Computed values

FeCuAsI (R-3m) by r2SCAN+rVV10 -> largest atomic moment 3.19 μB, magnetisation 0.00 T, lead of parallel spins over the best other order -228 meV per magnetic atom
Co2(AsO4)Cl (P4/nmm) by DFT (r2SCAN) -> largest atomic moment 2.54 μB, magnetisation 0.00 T, lead of parallel spins over the best other order -24 meV per magnetic atom